Calculated properties

KSe6Th2 in Immm / r2SCAN+rVV10 / quadrupole coupling size (Th): 891 MHz / highest NQR line (Th): 265 MHz
TbCoGe in Pnma / DFT (r2SCAN) / mean spins with what they induce (Co): 1.16 μB
BrCs2F5KMo in I4mm, under biaxial strain of +3% in the (001) plane / hybrid DFT (HSE06) / lowest optical phonon at the zone centre (negative if imaginary): 43.52 cm⁻¹
Cr3Se4 in P-3m1 / r2SCAN+rVV10 / interband ε2 (3 eV): 7.9 / interband ε2 (5 eV): 7.8
ordered Sn0.5Si0.5O2 in Cmcm / DFT (PBEsol) / energy of formation: -2.2 eV/atom
AsBiHf4P2 in P-6m2 / DFT (r2SCAN) / resistivity rise at 300 K: 0.36 % per K / resistivity at 77 K: 6.1 μΩ cm / resistivity of 8nm wire along best of three axes at 300 K: 64 μΩ cm / current weighted mean free path at 300 K: 13 nm / Drude lifetime at 300 K: 22 fs / electronic thermal conductivity by Wiedemann Franz at 300 K: 21 W/(m K)
AlCo2Mn in P4/mmm / DFT (r2SCAN) / states at the Fermi level per eV per atom of its element (Co 3d): 0.50 / states at the Fermi level per eV per atom of its element (Mn 3d): 0.35 / states at the Fermi level per eV per atom of its element (Al 3p): 0.13
stannite-type Cu2S4SnZn, +1.5% axial strain in the [100] direction / hybrid DFT (HSE06) / calculated band gap: 1.1 eV
fcc aluminum(111) contact to rhombohedral aluminum carbide (0001) / r2SCAN+rVV10 with HSE06 band edges (remark: this method failed a lab check: a barrier's change between two metals on one substrate) / electron barrier: 0.962 eV / hole barrier: 1.18 eV
Ac6CmO12 in R-3 / DFT (r2SCAN) / energy above hull: 8 meV/atom / cohesive energy: 6.46 eV/atom / density: 8.62 g/cm³ / net moment: 4 μB per formula unit / formation energy with spin-orbit coupling: -3.378 eV/atom
BIn2O12P3 in P63/m, electron carriers / r2SCAN+SOC / highest power factor over relaxation time (300 K): 3.1 ×10¹⁰ W/(m K² s) / highest power factor over relaxation time (600 K): 8.4 ×10¹⁰ W/(m K² s) / highest power factor over relaxation time (900 K): 15 ×10¹⁰ W/(m K² s)
CaYRh2 in Fm-3m, on the lattice of CaYPt2 / r2SCAN+SOC / density of states within about 0.2 eV of the Fermi level: 0.369 states/eV per atom / mean Fermi velocity: 7.879 10⁵ m/s
cassiterite (O2Sn), V_O, Δμ at the growth limit of lowest defect ΔH_f / r2SCAN with HSE06 band edges / formation energy with Fermi level in mid gap: 0.00 eV
Cr3Ga4Mn4Mo4W in P-43m, constrained to the Mo4Cr3WMn4Al4 lattice / TM (remark: doubtful) / net moment: 0.5 μB/atom
Al5Co6Si in Cmmm / DFT (r2SCAN) / rms displacement at 298 K (Si, a): 0.065 Å / rms displacement at 298 K (Si, b): 0.063 Å / rms displacement at 298 K (Si, c): 0.062 Å
BiNiO6Pu in P-31c / r2SCAN+U / field gradient Vzz (Bi): -6.94 ×10²¹ V/m² / field gradient's asymmetry (Bi): 0.00 / quadrupole coupling size (Bi): 70.8 MHz / highest NQR line (Bi): 11.8 MHz / field gradient Vzz (Ni): -1.05 ×10²¹ V/m² / field gradient's asymmetry (Ni): 0.00
C3H4LiN7O in P-1, free holes / HSE06+SOC / highest power factor over relaxation time (300 K): 13 ×10¹⁰ W/(m K² s) / highest power factor over relaxation time (600 K): 17 ×10¹⁰ W/(m K² s) / highest power factor over relaxation time (900 K): 19 ×10¹⁰ W/(m K² s)
K2TeBr4I2 in I4/m / DFT (PBEsol) / lowest optical phonon at the zone centre (negative if imaginary): 18.46 cm⁻¹ / mean electronic relative permittivity: 4.694 / long-wavelength refractive index (mean over directions): 2.167 / birefringence (extraordinary less ordinary index): 0.200
As7BiGa8 in F-43m, Bi 4f XPS peak, reference: bismuth, in space group 166 / DFT (r2SCAN) / binding energy from the valence band top: 156.42 eV / binding energy shift: -0.58 eV / initial state part of the shift: -0.81 eV / screening part of the shift: 0.23 eV
NiP in Pbca / DFT (r2SCAN) / resistivity times mean free path along worst axis: 29.2 ×10⁻¹⁶ Ω m²
Mg2GeO4 in Cmc21, on the lattice of Mg2SiO4 / hybrid DFT (HSE06) / mean distance to the nearest neighbour: 1.883 Å / mean distance from the Ge site to its 6 nearest neighbours: 1.880 Å
Y4Sb3Bi in Fmmm / rMS-RPBEl / density of states within about 0.4 eV of the Fermi level: 0.135 states/eV per atom
Ge4SeS3 in P-1, interstitial S / r2SCAN+rVV10 with HSE06 band edges (remark: further charges may be stable) / transition level above valence band (+2/+1): 0.08 eV / transition level below conduction band (+2/+1): 1.55 eV / transition level above valence band (+1/0): 0.21 eV / transition level below conduction band (+1/0): 1.42 eV / transition level above valence band (0/-2): 0.99 eV / transition level below conduction band (0/-2): 0.65 eV
C6FeKLaN6 in P-31c / DFT (r2SCAN) / strongest infrared line: 2065 cm-1 / strongest infrared line's intensity: 5267 km/mol / total infrared intensity: 10840 km/mol / highest polar longitudinal frequency: 2110 cm-1
Mg3SbN in Pm-3m / DFT (r2SCAN) / bulk over shear modulus: 1.26 / longitudinal sound speed: 6.48 km/s / transverse sound speed: 4.02 km/s / mean sound speed: 4.44 km/s / Debye temperature: 520 K / minimum lattice thermal conductivity: 1.3 W/(m K)
TaVSn in I4mm / DFT (r2SCAN) / sizes of spin moments (with spin-orbit coupling, V): 0.23 μB
ZnAu2F8 in P4/mcc / DFT (r2SCAN) / electrons per atom (filled shells, Zn 3d): 10 / band centre from the valence band top (filled shells, Zn 3d): -3.81 eV / electrons per atom (filled shells, Au 5d): 8.6 / band centre from the valence band top (filled shells, Au 5d): -2.76 eV / electrons per atom (filled shells, F 2p): 5.6 / band centre from the valence band top (filled shells, F 2p): -3.10 eV
CaSc in P4/nmm / DFT (r2SCAN) / electrons per atom (filled shells, Sc 3d): 1.9 / band centre from the Fermi level (filled shells, Sc 3d): -0.69 eV
AlGdPd in Pnma / DFT (r2SCAN) / bulk modulus: 99 GPa
C6Si2Ta3Ti in P3m1 / DFT (PBEsol) / energy of formation: 0.0 eV/atom
Ca5Mg6 in C2/m / DFT (r2SCAN) / unscreened plasma energy of free electrons: 3.89 eV / least unscreened plasma energy over polarisations: 3.67 eV / lowest plasmon: 9.68 eV / plasmonic quality −ε1/ε2 at 633 nm: 1.6 / sunlight absorbed by an opaque piece: 23 % / daylight through a 10 nm film: 44 %
FrTl3Cl4 in Cmmm / r2SCAN+rVV10 / electron mass (along c): 0.34 m_e / electron mass (along a): 0.37 m_e / electron mass (along b): 2.2 m_e